Ga1 Na3 S3 (space group #14) by r²SCAN -> rms displacement u_rms of Na along [100] at T = 298 K 0.176 Å, √⟨u_b²⟩ of Na at 298 K 0.156 Å, rms displacement of Na along c at 298 K 0.177 Å, rms displacement u_rms of Ga along [100] at T = 298 K 0.120 Å, √⟨u_b²⟩ of Ga at 298 K 0.126 Å, rms displacement of Ga along c at 298 K 0.120 Å
V3OF5 (space group C2/m) by r2SCAN+U -> rms displacement u_rms of F along [100] at T = 298 K 0.099 Å, √⟨u_b²⟩ of F at 298 K 0.114 Å, rms displacement of F along c at 298 K 0.104 Å
Li1 Ni1 O2 (space group #12) by r2SCAN+U -> rms displacement u_rms of O along [100] at T = 298 K 0.074 Å, √⟨u_b²⟩ of O at 298 K 0.066 Å, rms displacement of O along c at 298 K 0.075 Å
Ba2 Ca2 O1 Sb2 (space group #139) by r2SCAN+rVV10 -> rms displacement of Ba along c at 298 K 0.109 Å, square root of the mean-square displacement (MSD) of Ba along an axis normal to c at 298 K 0.097 Å, rms displacement of Ca along c at 298 K 0.099 Å, square root of the mean-square displacement (MSD) of Ca along an axis normal to c at 298 K 0.097 Å, rms displacement of Sb along c at 298 K 0.095 Å, square root of the mean-square displacement (MSD) of Sb along an axis normal to c at 298 K 0.091 Å
LiAl(PO4)(OH) (space group P-1) by r²SCAN -> rms displacement u_rms of H along [100] at T = 298 K 0.131 Å, √⟨u_b²⟩ of H at 298 K 0.157 Å, rms displacement of H along c at 298 K 0.135 Å, rms displacement u_rms of P along [100] at T = 298 K 0.054 Å, √⟨u_b²⟩ of P at 298 K 0.055 Å, rms displacement of P along c at 298 K 0.060 Å
O6 V2 Zn1 (space group #60) by r²SCAN -> rms displacement u_rms of O along [100] at T = 298 K 0.078 Å, √⟨u_b²⟩ of O at 298 K 0.082 Å, rms displacement of O along c at 298 K 0.075 Å
Ge1 Sc5 Te4 (space group #87) by r²SCAN -> rms displacement of Sc along c at 298 K 0.105 Å, square root of the mean-square displacement (MSD) of Sc along an axis normal to c at 298 K 0.104 Å, rms displacement of Ge along c at 298 K 0.095 Å, square root of the mean-square displacement (MSD) of Ge along an axis normal to c at 298 K 0.093 Å, rms displacement of Te along c at 298 K 0.086 Å, square root of the mean-square displacement (MSD) of Te along an axis normal to c at 298 K 0.092 Å
Y3C (space group Immm) by r2SCAN+rVV10 -> rms displacement u_rms of Y along [100] at T = 298 K 0.086 Å, √⟨u_b²⟩ of Y at 298 K 0.087 Å, rms displacement of Y along c at 298 K 0.090 Å, rms displacement u_rms of C along [100] at T = 298 K 0.091 Å, √⟨u_b²⟩ of C at 298 K 0.088 Å, rms displacement of C along c at 298 K 0.095 Å
ordered LiTa₀.₁₂₅Nb₀.₈₇₅O₃ (space group #146) by r²SCAN -> rms displacement of O along c at 298 K 0.081 Å, square root of the mean-square displacement (MSD) of O along an axis normal to c at 298 K 0.080 Å
Cu2CdSnSeS3 (space group Cm) by r²SCAN -> rms displacement u_rms of S along [100] at T = 298 K 0.107 Å, √⟨u_b²⟩ of S at 298 K 0.103 Å, rms displacement of S along c at 298 K 0.104 Å
MgSbF5 (space group P21/c) by r²SCAN -> rms displacement u_rms of F along [100] at T = 298 K 0.130 Å, √⟨u_b²⟩ of F at 298 K 0.131 Å, rms displacement of F along c at 298 K 0.123 Å
K2HI (space group Pnma) by r2SCAN+rVV10 -> rms displacement u_rms of I along [100] at T = 298 K 0.170 Å, √⟨u_b²⟩ of I at 298 K 0.152 Å, rms displacement of I along c at 298 K 0.190 Å
zeolite Li-A(BW) (LiAlSiO₄·H₂O) by r²SCAN -> rms displacement u_rms of Li along [100] at T = 298 K 0.130 Å, √⟨u_b²⟩ of Li at 298 K 0.112 Å, rms displacement of Li along c at 298 K 0.102 Å, rms displacement u_rms of Al along [100] at T = 298 K 0.074 Å, √⟨u_b²⟩ of Al at 298 K 0.076 Å, rms displacement of Al along c at 298 K 0.073 Å
PtRu2O6 (space group P-3m1) by r²SCAN -> rms displacement of Pt along c at 298 K 0.054 Å, square root of the mean-square displacement (MSD) of Pt along an axis normal to c at 298 K 0.046 Å, rms displacement of Ru along c at 298 K 0.056 Å, square root of the mean-square displacement (MSD) of Ru along an axis normal to c at 298 K 0.048 Å, rms displacement of O along c at 298 K 0.073 Å, square root of the mean-square displacement (MSD) of O along an axis normal to c at 298 K 0.065 Å
BiZnInS4 (space group Imma) by r²SCAN -> rms displacement u_rms of Bi along [100] at T = 298 K 0.102 Å, √⟨u_b²⟩ of Bi at 298 K 0.124 Å, rms displacement of Bi along c at 298 K 0.112 Å, rms displacement u_rms of Zn along [100] at T = 298 K 0.122 Å, √⟨u_b²⟩ of Zn at 298 K 0.107 Å, rms displacement of Zn along c at 298 K 0.112 Å
Bi1 O6 Ta1 Zr1 (space group #163) by r²SCAN -> rms displacement of Bi along c at 298 K 0.096 Å, square root of the mean-square displacement (MSD) of Bi along an axis normal to c at 298 K 0.109 Å, rms displacement of Zr along c at 298 K 0.098 Å, square root of the mean-square displacement (MSD) of Zr along an axis normal to c at 298 K 0.066 Å, rms displacement of Ta along c at 298 K 0.084 Å, square root of the mean-square displacement (MSD) of Ta along an axis normal to c at 298 K 0.064 Å
Bi2 O6 Te1 (space group #14) by r²SCAN -> rms displacement u_rms of O along [100] at T = 298 K 0.107 Å, √⟨u_b²⟩ of O at 298 K 0.118 Å, rms displacement of O along c at 298 K 0.116 Å
Ba1 Zn2 (space group #15) by r²SCAN -> rms displacement u_rms of Ba along [100] at T = 298 K 0.145 Å, √⟨u_b²⟩ of Ba at 298 K 0.143 Å, rms displacement of Ba along c at 298 K 0.138 Å, rms displacement u_rms of Zn along [100] at T = 298 K 0.145 Å, √⟨u_b²⟩ of Zn at 298 K 0.147 Å, rms displacement of Zn along c at 298 K 0.160 Å
Ta5B6 (space group Cmmm) by r²SCAN -> rms displacement u_rms of Ta along [100] at T = 298 K 0.041 Å, √⟨u_b²⟩ of Ta at 298 K 0.041 Å, rms displacement of Ta along c at 298 K 0.043 Å, rms displacement u_rms of B along [100] at T = 298 K 0.058 Å, √⟨u_b²⟩ of B at 298 K 0.061 Å, rms displacement of B along c at 298 K 0.059 Å
As1 Eu1 Na1 S4 (space group #40) by r²SCAN -> rms displacement u_rms of As along [100] at T = 298 K 0.103 Å, √⟨u_b²⟩ of As at 298 K 0.101 Å, rms displacement of As along c at 298 K 0.098 Å, rms displacement u_rms of S along [100] at T = 298 K 0.131 Å, √⟨u_b²⟩ of S at 298 K 0.125 Å, rms displacement of S along c at 298 K 0.134 Å
As2 Mg1 (space group #98) by r²SCAN -> rms displacement of Mg along c at 298 K 0.109 Å, square root of the mean-square displacement (MSD) of Mg along an axis normal to c at 298 K 0.129 Å, rms displacement of As along c at 298 K 0.102 Å, square root of the mean-square displacement (MSD) of As along an axis normal to c at 298 K 0.107 Å
Co1 O6 W1 Zn2 (space group #146) by r2SCAN+U -> rms displacement of Zn along c at 298 K 0.148 Å, square root of the mean-square displacement (MSD) of Zn along an axis normal to c at 298 K 0.080 Å, rms displacement of Co along c at 298 K 0.083 Å, square root of the mean-square displacement (MSD) of Co along an axis normal to c at 298 K 0.067 Å, rms displacement of W along c at 298 K 0.060 Å, square root of the mean-square displacement (MSD) of W along an axis normal to c at 298 K 0.063 Å
ordered GeSe₀.₅S₀.₅ (space group #11) by r2SCAN+rVV10 -> rms displacement u_rms of S along [100] at T = 298 K 0.125 Å, √⟨u_b²⟩ of S at 298 K 0.103 Å, rms displacement of S along c at 298 K 0.114 Å
Ag6 Ba1 O4 (space group #52) by r²SCAN -> rms displacement u_rms of Ag along [100] at T = 298 K 0.158 Å, √⟨u_b²⟩ of Ag at 298 K 0.152 Å, rms displacement of Ag along c at 298 K 0.143 Å, rms displacement u_rms of Ba along [100] at T = 298 K 0.117 Å, √⟨u_b²⟩ of Ba at 298 K 0.112 Å, rms displacement of Ba along c at 298 K 0.127 Å
KAl2Br7 (space group P21/c) by r2SCAN+rVV10 -> rms displacement u_rms of Br along [100] at T = 298 K 0.215 Å, √⟨u_b²⟩ of Br at 298 K 0.210 Å, rms displacement of Br along c at 298 K 0.219 Å
SrTeO3 (space group P21/c) by r²SCAN -> rms displacement u_rms of O along [100] at T = 298 K 0.130 Å, √⟨u_b²⟩ of O at 298 K 0.117 Å, rms displacement of O along c at 298 K 0.124 Å
churchite-type YPO₄·2H₂O by r2SCAN+rVV10 -> rms displacement u_rms of Y along [100] at T = 298 K 0.068 Å, √⟨u_b²⟩ of Y at 298 K 0.080 Å, rms displacement of Y along c at 298 K 0.076 Å, rms displacement u_rms of H along [100] at T = 298 K 0.185 Å, √⟨u_b²⟩ of H at 298 K 0.146 Å, rms displacement of H along c at 298 K 0.152 Å
O5 U1 V1 (space group #57) by r2SCAN+U -> rms displacement u_rms of U along [100] at T = 298 K 0.054 Å, √⟨u_b²⟩ of U at 298 K 0.059 Å, rms displacement of U along c at 298 K 0.061 Å, rms displacement u_rms of V along [100] at T = 298 K 0.083 Å, √⟨u_b²⟩ of V at 298 K 0.060 Å, rms displacement of V along c at 298 K 0.077 Å
Ge1 In2 S1 (space group #122) by r2SCAN+rVV10 -> rms displacement of In along c at 298 K 0.122 Å, square root of the mean-square displacement (MSD) of In along an axis normal to c at 298 K 0.124 Å, rms displacement of Ge along c at 298 K 0.117 Å, square root of the mean-square displacement (MSD) of Ge along an axis normal to c at 298 K 0.120 Å, rms displacement of S along c at 298 K 0.108 Å, square root of the mean-square displacement (MSD) of S along an axis normal to c at 298 K 0.110 Å
Ce1 O3 V1 (space group #14) by r2SCAN+U -> rms displacement u_rms of O along [100] at T = 298 K 0.078 Å, √⟨u_b²⟩ of O at 298 K 0.078 Å, rms displacement of O along c at 298 K 0.081 Å
ordered Ba₀.₂₅Sr₀.₇₅ZrO₃ (space group #6) by r²SCAN -> rms displacement u_rms of Zr along [100] at T = 298 K 0.058 Å, √⟨u_b²⟩ of Zr at 298 K 0.058 Å, rms displacement of Zr along c at 298 K 0.058 Å, rms displacement u_rms of O along [100] at T = 298 K 0.090 Å, √⟨u_b²⟩ of O at 298 K 0.093 Å, rms displacement of O along c at 298 K 0.096 Å
Al3 N1 O3 (space group #166) by r²SCAN -> rms displacement of Al along c at 298 K 0.054 Å, square root of the mean-square displacement (MSD) of Al along an axis normal to c at 298 K 0.056 Å, rms displacement of O along c at 298 K 0.060 Å, square root of the mean-square displacement (MSD) of O along an axis normal to c at 298 K 0.058 Å, rms displacement of N along c at 298 K 0.052 Å, square root of the mean-square displacement (MSD) of N along an axis normal to c at 298 K 0.057 Å